At the DFT (r2SCAN) level, K3Sr2BiO6 [C2/m] shows an electron effective mass m* of 0.58 m_e.
At the DFT (r2SCAN) level, RbH2I [Pmmn] shows an electron effective mass m* of 0.47 m_e.
According to LAK, BeAs2 [C2/c] ((001) biaxial strain, ε = +1.6%) has an electron effective mass m* of 0.23 m_e.
At the r2SCAN+rVV10 level, CsKCuSb [Cmcm] shows an electron effective mass m* of 0.44 m_e.
At the DFT-LDA level, C14H12O8S4 [P-1] shows an electron effective mass m* of 3.07 m_e.
According to TASK, LiBrF4 [I-4] has an electron effective mass m* of 3.59 m_e.
According to DFT (r2SCAN), Li3Ge2Cl7 [Cmc2_1] has an electron effective mass m* of 1.50 m_e.
At the r2SCAN+rVV10 level, SbI2F6 [P-1] shows an electron effective mass m* of 18.00 m_e.
According to OFR2, SrCuSCl [P4/nmm] has an electron effective mass m* of 0.41 m_e.
At the r2SCAN+rVV10 level, Cs6CdS4 [P6_3mc] shows an electron effective mass m* of 0.47 m_e.
According to BLYP, Ba4PbTe5 [I4/mmm] has an electron effective mass m* of 0.21 m_e.
At the r2SCAN+rVV10 level, C22H16Cd2N6O8 [P-1] shows an electron effective mass m* of 9.70 m_e.